PtNi3 (space group I4/mmm) | HSE06 | unit cell volume: 199.1 Å³ | number of atoms in the cell: 16 | volume per atom: 12.44 Å³
SnCdSe2 (space group P4/mmm) | PBEsol | unit cell volume: 96.97 Å³ | number of formula units Z: 1
HfZrTa2O9 (space group Pm) | HSE06 | unit cell volume (26 atoms): 363.0 Å³ | volume per atom: 13.96 Å³
Pd3FeAg2 (space group P4/mmm) | HSE12 (remark: doubtful: it relaxed to a cell whose proportions differ from the given one's by over 8%) | volume of the conventional unit cell: 93.94 Å³ | number of atoms in the cell: 6